Calculated properties

## Br3 Cl1 H4 N1 P1 (space group No. 2)
r2SCAN+D4 results
unit cell volume (Z = 2): 408.4 Å³

## O1 Sr2 Te1 (space group No. 129)
GGA-PBEsol results
volume of the conventional unit cell (Z = 2): 211.9 Å³

## K2 Se1 Te2 (space group No. 71)
r2SCAN+rVV10 results
unit cell volume (10 atoms): 335.0 Å³
volume per atom: 33.50 Å³

## Li1 Sb1 Se2 (space group No. 166)
PBE+D3 results
volume of the unit cell (hexagonal axes): 273.2 Å³
number of formula units Z: 3
volume per atom: 22.77 Å³

## Mg9W12(OH)2S24I4Cl12 (space group P3)
r²SCAN results
volume of the unit cell (65 atoms): 1514 Å³
volume per atom: 23.29 Å³

## Ba1 O4 Sr1 V1 (space group No. 63)
PET-OMat-S (machine-learned potential) results
cell volume V (28 atoms): 416.4 Å³

## As5 Te1 Y6 (space group No. 12)
r²SCAN results
unit cell volume: 609.8 Å³
number of atoms in the cell: 24

## NaLiGaSbS4 (space group P2/m)
GGA-PBEsol results
unit cell volume (8 atoms): 152.9 Å³